First-principles data

- Au2CuSn (P4/mmm): rev-vdW-DF2 unit cell volume (4 atoms) 72.08 Å³, volume per atom 18.02 Å³
- CsGe₂I₅ (C2/m, monoclinic): r²SCAN+rVV10 unit cell volume (16 atoms) 641.9 Å³
- YNi₂Sn₂ (C2/m, monoclinic): r2SCAN unit cell volume (Z = 2) 194.1 Å³, volume per atom 19.41 Å³
- MgHgTe₂ (P4̄m2, tetragonal): HISS unit cell volume (4 atoms) 136.2 Å³, volume per atom 34.06 Å³
- SnFeH₂ (Cmmm, orthorhombic): PBEsol unit cell volume (16 atoms) 160.1 Å³
- TiW₄ (I4/m, tetragonal): r2SCAN unit cell volume (10 atoms) 158.3 Å³, volume per atom 15.83 Å³
- HfTi₃N₄ (Pmmm, orthorhombic): GFN1-xTB (tight binding) unit cell volume 74.93 Å³, number of formula units Z 1
- NbTi3O8 (P2/m): r2SCAN unit cell volume 129.5 Å³, number of atoms in the cell 12
- W₃Sn (Pm3̄n, cubic): PBEsol unit cell volume (Z = 2) 131.9 Å³
- vacancy-ordered double perovskite Rb2TiCl6 (Fm-3m): r²SCAN+rVV10 unit cell volume 955.1 Å³, number of formula units Z 4
- Mo₃Cu (Immm, orthorhombic): EAM (force field) (remark: doubtful: it relaxed to a cell whose proportions differ from the given one's by over 8%) unit cell volume (8 atoms) 121.5 Å³
- MgCuSn (F4̄3m, cubic): PET-MAD-S 1.6 (machine-learned potential) unit cell volume (12 atoms) 236.2 Å³